Simulation summary

Crystal, Symmetry, Theory, Result
Mg2SnGeP4, I-4, r2SCAN, volume of the conventional unit cell 375.2 Å³; number of formula units Z 2
Be11CP6, R3, r2SCAN+rVV10, volume of the unit cell (hexagonal axes) 641.0 Å³; number of formula units Z 3
titanium orthosilicate, Cmmm, PBE, conventional cell volume (Z = 2) 111.8 Å³
CsKLi2O2, Cm, r2SCAN, cell volume V 215.9 Å³; number of formula units Z 2
Mg3Cd4S5Se2, R3m, PBEsol+D3, "conventional cell volume (hexagonal axes, Z = 3) 1016 Å³"
LiPd2H, Fd-3m, PBEsol, unit cell volume 475.4 Å³; number of atoms in the cell 32
RbAgC2, P4_2/mmc, PET-OMAD-S (machine-learned potential), volume of the conventional unit cell (8 atoms) 213.0 Å³
beta-lead difluoride, -, r2SCAN, unit cell volume 207.4 Å³; number of atoms in the cell 12; volume per atom 17.28 Å³
Ba2BiInS5, Cmc2_1, r2SCAN, cell volume 999.4 Å³; number of formula units Z 4
In3CrO6, R3, r2SCAN+U, "cell volume (hexagonal axes, 120 atoms) 1475 Å³; volume per atom 12.29 Å³"
FePd3, I4/mmm, r2SCAN, unit cell volume (8 atoms) 115.3 Å³; volume per atom 14.41 Å³
InSbS3, Cmc2_1, HSE06+D3, unit-cell volume 480.8 Å³; number of atoms in the cell 20; volume per atom 24.04 Å³
LaScPtNiZn4, Amm2, HSE06, unit cell volume 291.1 Å³; number of atoms in the cell 16
Mn2SnF6, P-31m, MACE-MPA-0 (machine-learned potential), unit cell volume 145.7 Å³; number of formula units Z 1
Hg3PbS4, P-43m, LDA, volume of the unit cell (8 atoms) 215.9 Å³
Zr7C3O6, P-31m, r2SCAN, unit cell volume (16 atoms) 215.8 Å³; volume per atom 13.49 Å³
TiCo3, I4/mmm, MACE-MPA-0 (machine-learned potential), cell volume V 188.4 Å³; number of atoms in the cell 16
Ag2Ga2Sn, P4/mbm, r2SCAN, unit cell volume (10 atoms) 195.8 Å³
C14H4S12, P-1, r2SCAN+D3(BJ), unit cell volume (Z = 1) 454.3 Å³; volume per atom 15.14 Å³
Y3Zn, P4/mmm, LDA, unit-cell volume (4 atoms) 100.2 Å³
AuInSn, F-43m, LAK, cell volume V (Z = 4) 315.1 Å³
Zr2BeSi2As2, P-4m2, PBEsol, cell volume (Z = 1) 116.1 Å³
Cd2HgS3, P3m1, r2SCAN, unit cell volume 154.3 Å³; number of atoms in the cell 6
titanium, Pm-3n, PBEsol, conventional cell volume 133.8 Å³; number of atoms in the cell 8